Simulation summary

[r²SCAN] Sc2OSe2 [C2/m]: rms displacement at 298 K (Se, a) = 0.090 Å, rms displacement at 298 K (Se, b) = 0.075 Å, rms displacement at 298 K (Se, c) = 0.090 Å
[r²SCAN] Rb3K3HgF8 [R-3m, No. 166]: rms displacement at 298 K (Rb, c) = 0.127 Å, rms displacement at 298 K (Rb, perpendicular to c) = 0.151 Å, rms displacement at 298 K (K, c) = 0.149 Å, rms displacement at 298 K (K, perpendicular to c) = 0.133 Å, rms displacement at 298 K (Hg, c) = 0.120 Å, rms displacement at 298 K (Hg, perpendicular to c) = 0.120 Å
[r²SCAN+rVV10] BaYTe2F [P4/mmm]: rms displacement at 298 K (Ba, c) = 0.119 Å, rms displacement at 298 K (Ba, perpendicular to c) = 0.153 Å, rms displacement at 298 K (Y, c) = 0.079 Å, rms displacement at 298 K (Y, perpendicular to c) = 0.091 Å, rms displacement at 298 K (Te, c) = 0.141 Å, rms displacement at 298 K (Te, perpendicular to c) = 0.109 Å
[r²SCAN] Cs2Li2TiO4 [P-1, No. 2]: rms displacement at 298 K (Cs, a) = 0.132 Å, rms displacement at 298 K (Cs, b) = 0.133 Å, rms displacement at 298 K (Cs, c) = 0.145 Å, rms displacement at 298 K (Li, a) = 0.122 Å, rms displacement at 298 K (Li, b) = 0.118 Å, rms displacement at 298 K (Li, c) = 0.131 Å
[r²SCAN] clinopyroxene zinc metasilicate [C2/c, No. 15]: rms displacement at 298 K (O, a) = 0.086 Å, rms displacement at 298 K (O, b) = 0.099 Å, rms displacement at 298 K (O, c) = 0.082 Å
[r²SCAN+rVV10] Sc3SbTe2 [Immm, No. 71]: rms displacement at 298 K (Sc, a) = 0.109 Å, rms displacement at 298 K (Sc, b) = 0.109 Å, rms displacement at 298 K (Sc, c) = 0.108 Å, rms displacement at 298 K (Sb, a) = 0.090 Å, rms displacement at 298 K (Sb, b) = 0.090 Å, rms displacement at 298 K (Sb, c) = 0.094 Å
[r²SCAN+U] YMoO3 [Pnma, No. 62]: rms displacement at 298 K (O, a) = 0.085 Å, rms displacement at 298 K (O, b) = 0.106 Å, rms displacement at 298 K (O, c) = 0.090 Å
[r²SCAN+rVV10] KLi2(OH)3 [P21/m, No. 11]: rms displacement at 298 K (K, a) = 0.131 Å, rms displacement at 298 K (K, b) = 0.130 Å, rms displacement at 298 K (K, c) = 0.151 Å, rms displacement at 298 K (Li, a) = 0.115 Å, rms displacement at 298 K (Li, b) = 0.112 Å, rms displacement at 298 K (Li, c) = 0.123 Å
[r²SCAN] scheelite-type praseodymium(III) arsenate: rms displacement at 298 K (Pr, c) = 0.062 Å, rms displacement at 298 K (Pr, perpendicular to c) = 0.068 Å, rms displacement at 298 K (As, c) = 0.065 Å, rms displacement at 298 K (As, perpendicular to c) = 0.059 Å, rms displacement at 298 K (O, c) = 0.085 Å, rms displacement at 298 K (O, perpendicular to c) = 0.085 Å
[r²SCAN] dibarium trisilicate [P21, No. 4]: rms displacement at 298 K (Ba, a) = 0.095 Å, rms displacement at 298 K (Ba, b) = 0.097 Å, rms displacement at 298 K (Ba, c) = 0.089 Å, rms displacement at 298 K (Si, a) = 0.085 Å, rms displacement at 298 K (Si, b) = 0.077 Å, rms displacement at 298 K (Si, c) = 0.079 Å
[r²SCAN+U] ZrVO4 [P2/c, No. 13]: rms displacement at 298 K (Zr, a) = 0.059 Å, rms displacement at 298 K (Zr, b) = 0.055 Å, rms displacement at 298 K (Zr, c) = 0.055 Å, rms displacement at 298 K (V, a) = 0.053 Å, rms displacement at 298 K (V, b) = 0.057 Å, rms displacement at 298 K (V, c) = 0.059 Å
[r²SCAN] SrPtTeO6 [P312, No. 149]: rms displacement at 298 K (Sr, c) = 0.075 Å, rms displacement at 298 K (Sr, perpendicular to c) = 0.088 Å, rms displacement at 298 K (Pt, c) = 0.075 Å, rms displacement at 298 K (Pt, perpendicular to c) = 0.056 Å, rms displacement at 298 K (Te, c) = 0.076 Å, rms displacement at 298 K (Te, perpendicular to c) = 0.057 Å
[r²SCAN] GeIrSe [P21]: rms displacement at 298 K (Ge, a) = 0.064 Å, rms displacement at 298 K (Ge, b) = 0.063 Å, rms displacement at 298 K (Ge, c) = 0.064 Å, rms displacement at 298 K (Ir, a) = 0.054 Å, rms displacement at 298 K (Ir, b) = 0.053 Å, rms displacement at 298 K (Ir, c) = 0.053 Å
[r²SCAN] Sr3W2O9 [C2/c, No. 15]: rms displacement at 298 K (O, a) = 0.103 Å, rms displacement at 298 K (O, b) = 0.099 Å, rms displacement at 298 K (O, c) = 0.099 Å
[r²SCAN] praseodymium orthophosphate [P21/c, No. 14]: rms displacement at 298 K (O, a) = 0.084 Å, rms displacement at 298 K (O, b) = 0.091 Å, rms displacement at 298 K (O, c) = 0.086 Å
[r²SCAN+rVV10] BaP15 [P-1]: rms displacement at 298 K (Ba, a) = 0.120 Å, rms displacement at 298 K (Ba, b) = 0.126 Å, rms displacement at 298 K (Ba, c) = 0.117 Å, rms displacement at 298 K (P, a) = 0.125 Å, rms displacement at 298 K (P, b) = 0.118 Å, rms displacement at 298 K (P, c) = 0.127 Å